[r2SCAN] TiTa2Au intermetallic (P4mm, no. 99): states at Fermi level with spin-orbit coupling = 0.91 per eV per atom
[r2SCAN] MnCoPtAl intermetallic (F-43m, no. 216): states at Fermi level with spin-orbit coupling = 0.21 per eV per atom, cohesive energy with spin-orbit coupling = 4.85 eV/atom
[r2SCAN] rhodium indium lead sulfide (Rh3InPbS2) (R-3m, no. 166): states at Fermi level with spin-orbit coupling = 0.23 per eV per atom
[r2SCAN] Ir3Zn22 (C2/m): states at Fermi level with spin-orbit coupling = 0.27 per eV per atom, cohesive energy with spin-orbit coupling = 2.24 eV/atom
[r2SCAN] ytterbium palladium boride (YbPd3B) (Pm-3m, no. 221): states at Fermi level with spin-orbit coupling = 1.36 per eV per atom
[r2SCAN] Ba2Zn2Sn3 intermetallic (Cmcm, no. 63): states at Fermi level with spin-orbit coupling = 0.35 per eV per atom
[r2SCAN] NiRu2Pt intermetallic (Pmm2, no. 25): states at Fermi level with spin-orbit coupling = 0.93 per eV per atom, cohesive energy with spin-orbit coupling = 5.45 eV/atom
[r2SCAN] LiPt2Al intermetallic (I4/mmm, no. 139): states at Fermi level with spin-orbit coupling = 0.17 per eV per atom, cohesive energy with spin-orbit coupling = 4.85 eV/atom
[r2SCAN] L21 Co2HfGa: states at Fermi level with spin-orbit coupling = 0.24 per eV per atom
[r2SCAN] yttrium tungsten nitride (YWN2) (Pnma, no. 62): states at Fermi level with spin-orbit coupling = 0.05 per eV per atom, cohesive energy with spin-orbit coupling = 6.56 eV/atom
[r2SCAN] Zr5GaSn3 intermetallic (P6_3/mcm, no. 193): states at Fermi level with spin-orbit coupling = 0.62 per eV per atom
[r2SCAN] Ba2TmReO6 (Fm-3m) (remark: 4f levels left out): states at Fermi level with spin-orbit coupling = 0.24 per eV per atom